Simulation summary

Calculations on orthorhombic Th4Ni2C5 (Pmmm, no. 47) with r2SCAN meta-GGA yield a formation energy of -0.38 eV/atom.
Measurements on GaN (3C, F-43m) at ambient pressure find a = 4.52 Å (298 K). Measurements on GaN (zincblende, F-43m) at ambient pressure find a density of 6.095 g/cm³. With r2SCAN meta-GGA, we obtain for zinc-blende GaN (at a pressure of 12 GPa) a lattice constant a of 4.425 Å, a density of 6.417 g/cm³, a mean distance to the nearest neighbour of 1.916 Å, a shortest distance from Ga to its first shell of neighbours of 1.916 Å, a longest distance from Ga to its first shell of neighbours of 1.916 Å and a change in volume of -5.290 %.
Calculations on orthorhombic FePtCu (110) (Imm2, no. 44) (t_film = 8.6 Å) with DFT (PBEsol) yield a surface energy of 1.91 J/m2.
With r2SCAN+rVV10, we obtain for triclinic CsTiSeS2 (P-1, no. 2) a quadrupole coupling size (Ti) of 13.6 MHz, a highest NQR line (Ti) of 2.69 MHz, a field gradient Vzz (Se) of 48.8 ×10²¹ V/m² and a field gradient's asymmetry (Se) of 0.16.
Calculations on Pu2SnCl8 (C2/m) with r2SCAN+rVV10 yield a mean Bader basin volume (Pu) of 19.9 Å³, a mean Bader basin volume (Sn) of 22.1 Å³ and a mean Bader basin volume (Cl) of 28.5 Å³.
Calculations on trigonal ordered Cs1.5K0.5HgH4 (P-3m1, no. 164) with r2SCAN shifted to the HSE06 gap yield a refractive index at long wavelengths of 1.80, an electronic permittivity of 3.24, a refractive index at 589 nm of 1.86, a birefringence at long wavelengths of 0.002, a birefringence at 589 nm of 0.000 and a Abbe number of 19.
Calculations on InGa3O6 (P-1) with r2SCAN meta-GGA yield a rms displacement along one axis at 298 K (In) of 0.066 Å, a rms displacement along one axis at 298 K (Ga) of 0.066 Å and a rms displacement along one axis at 298 K (O) of 0.076 Å.
Calculations on orthorhombic K2TiO3 (Cmcm, no. 63) with GW (G₀W₀@r2SCAN) yield a calculated least direct gap of 6.17 eV, a quasiparticle weight at valence top of 0.76 and a quasiparticle weight at conduction bottom of 0.77.
With r2SCAN+rVV10, we obtain for rhombohedral BaAgTeF (R-3m, no. 166) a calculated band gap of 1.48 eV.
With r2SCAN+rVV10, we obtain for tetragonal ordered Cd0.5Zn0.5Te (I-42d, no. 122) a bulk modulus of 47 GPa.
With r2SCAN meta-GGA, we obtain for Zr2CuAuIn2 (Pm) a formation energy of -0.46 eV/atom.
With r2SCAN+rVV10, we obtain for P-4m2 AlInP2(001) [zincblende (100)] on Pnma BiCuS2(001) a work of separation of 0.735 J/m², a shortest distance across of 2.23 Å and an interface dipole of -3.71e-08 eV.
Calculations on the (10-10) surface of CoAl3 (P-3m1) (14.6 Å film) with HSE06 hybrid DFT yield a calculated band gap of 0.00 eV.
Calculations on rhombohedral Na2BaP2O7 (R32, no. 155) with r2SCAN meta-GGA yield an electron effective mass of 0.61 m_e.
Calculations on monoclinic ordered Ge0.75Si0.25C (010) (Cm, no. 8) (t_film = 16.3 Å) with DFT-LDA yield a calculated band gap of 0.00 eV.
Calculations on monoclinic Li4ThSe4 (C2/m, no. 12) with r2SCAN+SOC yield a valence spin splitting of 0.00 meV, a valence spin splitting coefficient α of 0.00 eV Å, a conduction spin splitting of 0.00 meV and a conduction spin splitting coefficient α of 0.00 eV Å.
Calculations on tetragonal LaPt2Al2 (P4/nmm, no. 129) with r2SCAN meta-GGA yield a mean Bader charge (La) of 1.63 e, a mean Bader charge (Pt) of -2.61 e and a mean Bader charge (Al) of 1.80 e.
Calculations on tetragonal WCo2Ni (I-4m2, no. 119) with r2SCAN-L (remark: doubtful: it includes the strain energy of another functional's geometry) yield a formation energy of 0.01 eV/atom.
Calculations on rhombohedral SbAlO3 (R3m, no. 160) with r2SCAN+rVV10 yield a volume of 11.2 Å³/atom.
With r2SCAN meta-GGA, we obtain for cubic CdAl3N (Pm-3m, no. 221) (in the CdSc3N lattice) a density of states within about 0.2 eV of the Fermi level of 0.573 states/eV per atom.
With r2SCAN meta-GGA, we obtain for orthorhombic Ca2CuO3 (Immm, no. 71) a rms displacement along one axis at 298 K (Ca) of 0.074 Å, a rms displacement along one axis at 298 K (Cu) of 0.067 Å and a rms displacement along one axis at 298 K (O) of 0.082 Å.
With r2SCAN meta-GGA, we obtain for rhombohedral CsAsP2O8 (R-3, no. 148) a nearest neighbours (P–O) of 1.48 Å, a nearest neighbours (As–O) of 1.82 Å and a nearest neighbours (Cs–O) of 3.10 Å.
Calculations on monoclinic TlMgFeCl5 (C2/c, no. 15) with r2SCAN+U+rVV10 yield an electron effective mass of 42.00 m_e.
Calculations on orthorhombic La5RuTe2 (Pbam, no. 55) with r2SCAN+rVV10 yield a states at the Fermi level of 0.66 per eV per atom.
With r2SCAN+rVV10 with HSE06 band edges, we obtain for V_Zn in monoclinic HgZn2Se3 (Cc, no. 9) (4a site at x = 0.0, y = 0.25, z = 0.51, growth conditions giving the lowest defect formation energy) a formation energy with Fermi level in mid gap of 1.13 eV.
With r2SCAN+rVV10, we obtain for glassy (HfO2)0.648(Al2O3)0.136(MgO)0.216 (remark: a learned potential made the glass) a density of 7.27 g/cm³.
With r2SCAN+U, we obtain for rhombohedral Y2Co2O7 (R-3, no. 148) a volume of 10.8 Å³/atom.
With MVS, we obtain for rhombohedral PtNi3O6 (R3, no. 146) a calculated band gap of 0.47 eV.
With r2SCAN+SOC, we obtain for mobile electrons in tetragonal SiTe2 (I-42d, no. 122) (remark: The undoped crystal's own electrons and holes change the coefficient by 10 μV/K or more up to 10¹⁸ per cm³ at 900 K, and the second set's often at heavier doping and lower temperature too. Those values hang on the gap, and on giving electrons and holes the same relaxation time. r2SCAN usually makes a gap too narrow. HSE06 gives these bands a gap of 1.35 eV) a Seebeck coefficient at 300 K (doping 1e+18 per cm³) of -455 μV/K, a Seebeck coefficient at 300 K (doping 1e+19 per cm³) of -265 μV/K, a Seebeck coefficient at 300 K (doping 1e+20 per cm³) of -107 μV/K and a Seebeck coefficient at 300 K (doping 1e+21 per cm³) of -26 μV/K.
Calculations on tetragonal LiBa4AuC2O10 (I-42m, no. 121) with r2SCAN meta-GGA yield a static dielectric constant of 14.8.
With r2SCAN+rVV10, we obtain for a film of CsCl-type thorium monotelluride (100) on enargite Cu3AsS4(010) (remark: this method failed a lab check: work of separation) a work of separation of 4.29 J/m².
With r2SCAN meta-GGA, we obtain for trigonal Ca2CuGa6 (P-3m1, no. 164) a colour CIELAB (L*) of 85, a colour CIELAB (a*) of 1, a colour CIELAB (b*) of 3 and a colour CIELAB (C*) of 3.